1. cubic Gd₄RhIn in No. 216: r²SCAN field gradient Vzz (Rh) 10.7 ×10²¹ V/m², field gradient's asymmetry (Rh) 0.24, field gradient Vzz (In) 9.37 ×10²¹ V/m², field gradient's asymmetry (In) 0.00, quadrupole coupling size (In) 175 MHz, highest NQR line (In) 29.2 MHz
2. tetragonal KAlSiO₄ in No. 82: MACE-MPA-0 (machine-learned potential) lowest optical phonon at the zone centre (negative if imaginary) 75.90 cm⁻¹
3. monoclinic NaSr₂NpTe₄ in No. 10: r2SCAN+rVV10 energy above hull 30 meV/atom, cohesive energy 4.15 eV/atom, density 5.66 g/cm³, formation energy with spin-orbit coupling -1.624 eV/atom
4. cubic ScMgPdGa in No. 216: r²SCAN permittivity at 633 nm (ε1) -4.7, permittivity at 633 nm (ε2) 7.6